Simulation summary

Compound	Symmetry	Method	Distance to the next valence band [eV]
HgIBr	Cmc2₁, orthorhombic	r²SCAN+rVV10	0.00
CuK₂IBr₆	I4/mmm, tetragonal	r²SCAN+rVV10	1.07
Al₂TlCsCl₈	R3̄, rhombohedral	r²SCAN+rVV10	0.42
Na2MgScF7	Imma	DFT (r2SCAN)	0.00
Na2LiIrH6	P-3m1	DFT (r2SCAN)	0.00
LuRb₃Si₂O₇	P6₃/mmc, hexagonal	DFT (r2SCAN)	0.00
LiNa₃TeO₅	P1̄, triclinic	DFT (r2SCAN)	0.00
CaSr₂Ba₃Te₆	C2/m, monoclinic	r²SCAN+rVV10	0.00
SrAgTaS4	P21/m	r²SCAN+rVV10	0.01
ordered BaSe₀.₂₅S₀.₇₅	P2/m, monoclinic	r²SCAN+rVV10	0.26
YHAt₂	P6₃/mmc, hexagonal	r²SCAN+rVV10	0.05
Rb2AuF5	P4/mmm	DFT (r2SCAN)	2.05
ordered LiI₀.₅Br₀.₅	P3m1, trigonal	r²SCAN+rVV10	0.00
HgNa₂Te₂	Ibam, orthorhombic	r²SCAN+rVV10	0.08
Sr2ZnPN	P21/m	DFT (r2SCAN)	0.55
C₄H₈BrNO₂	P2₁2₁2₁, orthorhombic	r²SCAN+rVV10	0.00
C₁₄H₈N₄S₆	P1̄, triclinic	r²SCAN+rVV10	0.15
TlLiCsSb	R3m, rhombohedral	r²SCAN+rVV10	0.49
Mo₄Y₂O₁₅	P2₁/c, monoclinic	DFT (r2SCAN)	0.00
C₂₆H₁₈F₈N₄O₈	P1̄, triclinic	r²SCAN+rVV10	0.13
Sc₂YIO₈	Cmmm, orthorhombic	DFT (r2SCAN)	0.01
Mg₄RbSb₂As	P4/mmm, tetragonal	r²SCAN+rVV10	0.03
La₂Se₃O₁₂	R3̄c, rhombohedral	DFT (r2SCAN)	0.00
TaCs₃Te₄	I4̄3m, cubic	r²SCAN+rVV10	0.00